DFT results

Formula & Case & Theory & Remark & Dopant-induced potential step at the SiO$_2$/Si interface (positive when SiO$_2$ bands rise relative to Si) [eV] \\
\hline
B in place of Si at the interface of SiO2 on Si(110), graded model & 0.8×10¹⁴ per cm² & r²SCAN & a nearly equal site gives another shift; includes band bending; an idealized interface; this method failed its lab check & 0.34 \\